Simulation summary

When monoclinic SnMo<sub>5</sub>O<sub>8</sub> [P2<sub>1</sub>/c] is calculated with r²SCAN+U, the conventional cell volume is 734.7 Å³ and the number of atoms in the cell is 56.

We ran vdW-DF-cx on trigonal Cd<sub>3</sub>SeTe<sub>2</sub> [P3m1] and found that its conventional cell volume is 196.7 Å³ and its number of atoms in the cell is 6.

We ran r²SCAN+rVV10 on monoclinic HgAsO<sub>2</sub> [P2<sub>1</sub>/c] and found that its conventional cell volume (16 atoms) is 296.6 Å³.

We ran PET-MAD-S 1.6 (machine-learned potential) on hexagonal RbCsSc<sub>2</sub>Se<sub>4</sub> [P-6m2] and found that its conventional cell volume is 227.3 Å³, its number of formula units Z is 1 and its volume per atom is 28.41 Å³.

When Ca3La2Co6 [R-3m] is calculated with GGA-PBEsol, the conventional cell volume (hexagonal axes, Z = 3) is 737.6 Å³.

When monoclinic BaSrSnTe<sub>3</sub> [C2/m] is calculated with GGA-PBEsol, the conventional cell volume (Z = 4) is 877.5 Å³ and the volume per atom is 36.56 Å³.

When Ga2BSbAs2 [P3m1] is calculated with PET-OMAD-S (machine-learned potential), the conventional cell volume is 126.2 Å³ and the number of formula units Z is 1.

We ran BEEF-vdW on tetragonal zinc oxide [I4/m] and found that its conventional cell volume is 238.8 Å³, its number of formula units Z is 8 and its volume per atom is 14.92 Å³.